DFT results

We ran AM05 on VGeH in P-6m2, hexagonal and found that its unit cell volume is 30.94 Å³ and its number of formula units Z is 1.
When Cs2TeO4 in I4/mmm is calculated with HSE, the unit cell volume is 262.9 Å³, the number of atoms in the cell is 14 and the volume per atom is 18.78 Å³.
We ran PET-MAD-S 1.6 (machine-learned potential) on Ti2Ru2C3N in Cmmm, orthorhombic and found that its unit cell volume is 161.2 Å³ and its number of atoms in the cell is 16.
We ran GGA-PBEsol on VSi2C3 in P3m1, trigonal and found that its unit cell volume (Z = 1) is 63.93 Å³.
When Cd2HgSnS4 in Pmm2, orthorhombic is calculated with HSE, the volume of the unit cell is 220.7 Å³ and the number of formula units Z is 1.
We ran AM05 on HfMoN2 in P3m1, trigonal and found that its unit cell volume is 128.6 Å³ and its number of formula units Z is 3.
We ran GGA-PBEsol on PuIn2 in Fd-3m and found that its unit cell volume is 588.5 Å³, its number of atoms in the cell is 24 and its volume per atom is 24.52 Å³.
We ran OFR2 on BaNi3 in R-3m, rhombohedral and found that its volume of the unit cell (hexagonal axes, Z = 3) is 225.2 Å³.
We ran DFT-LDA on rubidium phosphide (Rb3P) in P6/mmm, hexagonal and found that its volume of the unit cell is 199.5 Å³, its number of atoms in the cell is 4 and its volume per atom is 49.88 Å³.
When copper(I) selenide (Cu2Se) in P-3m1, trigonal is calculated with r2SCAN+rVV10, the unit-cell volume is 46.37 Å³ and the number of atoms in the cell is 3.
We ran HSE on Ti2GaZn3 in R-3m, rhombohedral and found that its conventional cell volume (hexagonal axes, 18 atoms) is 273.4 Å³ and its volume per atom is 15.19 Å³.
We ran r²SCAN on NaCuAsO4 in P21/c and found that its unit cell volume (Z = 8) is 670.9 Å³.
We ran r²SCAN on HfZr3Sn4O12 in Pc and found that its unit cell volume is 614.4 Å³ and its number of formula units Z is 2.
When La7Y3 in Immm, orthorhombic is calculated with r²SCAN, the unit cell volume (Z = 2) is 739.6 Å³.
We ran r²SCAN on DyMgPd in P-62m, hexagonal and found that its cell volume V (9 atoms) is 192.5 Å³.
When TaAgCu4 in F-43m, cubic is calculated with r²SCAN, the unit cell volume (24 atoms) is 316.0 Å³.
We ran r²SCAN on tellurium (Te) in Pm-3m, cubic and found that its unit cell volume (1 atom) is 32.40 Å³.
We ran r2SCAN+D3(BJ)-ATM on Li3Zn in Fm-3m, cubic and found that its cell volume V (16 atoms) is 252.6 Å³ and its volume per atom is 15.79 Å³.
When Dy2ScAlO6 in P21/c is calculated with r2SCAN+rVV10, the unit-cell volume is 221.6 Å³ and the number of formula units Z is 2.
When zinc oxide (ZnO) in F-43m, cubic is calculated with HSE, the unit cell volume (8 atoms) is 95.45 Å³.
We ran r2SCAN+rVV10 on kesterite Ag2CdSnS4 and found that its cell volume (16 atoms) is 387.5 Å³ and its volume per atom is 24.22 Å³.
We ran r2SCAN+rVV10 on Lu2SnTe4 in P4122, tetragonal and found that its cell volume V (28 atoms) is 932.1 Å³.
We ran r2SCAN-L on Ni12Ir4Ge10BAs5 in P1, triclinic and found that its unit cell volume (32 atoms) is 453.8 Å³ and its volume per atom is 14.18 Å³.
We ran MACE-MPA-0+D3(BJ) (machine-learned potential) on Hf2SiGeO8 in P-1, triclinic and found that its volume of the conventional unit cell is 124.8 Å³ and its number of formula units Z is 1.